Calculated properties

rubidium radium uranium oxide (RbRaUO₄) (I4mm) by r²SCAN+U → total spin moment 0.00 μB per formula unit